Compound; Space group; System; Functional; Remark; Computed band gap E_g [eV]
orthorhombic MgSiPBi; I212121, #24; -; DFT-HSE06; -; 0.8
monoclinic Al4InGaP4As2; Cm, #8; -; B3LYP; -; 2.8
TiNb6Al; Amm2; -; DFT-PBEsol; -; 0.0
BeNiF6; P21/c; -; r2SCAN+rVV10; -; 1.4
orthorhombic Zn2ZrGe2; Cmcm, #63; (001) slab, film 3.8 angstroms in thickness; HISS; -; 0.0
tetragonal RbIn4I5; I4/m, #87; -; DFT-HSE06; -; 2.3
tetragonal Ho5CuS4; I4/m, #87; -; DFT-HSE06; 4f levels left out; 0.0
monoclinic Nb2Mo2CN3; P2/m, #10; -; DFT-HSE06; -; 0.0
monoclinic Nd2B5; C2/c, #15; -; DFT-r2SCAN; 4f levels left out; 0.0
tetragonal MgGa2GeN4; I-42m, #121; -; DD-r2SCANH+SOC; -; 4.0
RuBO3; R-3c; -; DFT-r2SCAN; -; 0.6
monoclinic VP2O7; P21/c, #14; -; DFT-HSE06; -; 2.6
monoclinic CsLa(NH2)4; Cc, #9; -; DFT-HSE06; -; 4.0
CSi3; P-4m2; -; DFT-HSE06; -; 0.6
monoclinic C12H6Se6; C2/c, #15; at 4 GPa; HSE06+D3(BJ); doubtful: the cell isn't fully relaxed; 1.3
V3AsO9; Cc; -; DFT-HSE06; -; 3.4
monoclinic Pb15Zr16PoO48; Cm, #8; -; DFT-r2SCAN; -; 1.7
tetragonal EuCuGa3; I4mm, #107; -; DFT-PBEsol; not the ground state; 0.0
trigonal RbNa2In(PO4)2; P-3, #147; -; DFT-HSE06; -; 5.8
cubic molybdenum hexafluoride; Im-3m, #229; at 6 GPa; HSE06+D3; -; 6.2
triclinic CH2P4; P1, #1; -; rev-vdW-DF2; -; 0.8
orthorhombic HfRhSi2; Pnma, #62; -; DFT-r2SCAN; -; 0.0
monoclinic K2MnI2Cl2; C2/m, #12; -; r2SCAN+U+rVV10; -; 3.9
Sr2AlSi2O6N; P-421m; -; DFT-HSE06; -; 5.5